Simulation summary

Task: estimate the hybrid DFT (HSE06) result for Ga on the P site in Ca3Ga2P4 in C2/c, no. 15 (Wyckoff position 8f (0.11, 0.33, 0.48)).
Answer: trap level Et − Ev (2+/+) 0.10 eV, trap depth Ec − Et (2+/+) 1.58 eV, trap level Et − Ev (+/0) 0.23 eV, trap depth Ec − Et (+/0) 1.45 eV, trap level Et − Ev (0/-) 0.56 eV and trap depth Ec − Et (0/-) 1.13 eV

Task: estimate the DFT (r2SCAN) result for CuAuAl in I4mm, no. 107.
Answer: nearest-neighbour bond length d(Cu–Al) 2.60 angstrom and nearest-neighbour bond length d(Cu–Au) 2.69 angstrom